Calculated properties

According to r2SCAN+rVV10, S₄SnY₅ (I4/m, no. 87) has a unit cell volume of 455.6 Å³, a number of formula units Z of 2 and a volume per atom of 22.78 Å³.